First-principles data

At the DFT-r2SCAN level, hexagonal InTlSe₂ in P6₃/mmc, #194 (temperature: 600, carriers: electrons, doping: 19) shows an electron mobility μe at 600 K along the second-highest-mobility axis (AMSET) of 26 cm2/V·s, a polar optical phonon (POP) fraction of intrinsic electron scattering at 600 K of 96 %, an electron mobility at n = 10¹⁹ cm⁻³ and 600 K (AMSET) of 62 cm2/V·s, an electrical conductivity σ calculated with AMSET for 10¹⁹ cm⁻³ electron doping at 600 K of 99 S/cm, an electron deformation potential of 1.7 eV and an ε∞ (AMSET input) of 10.7.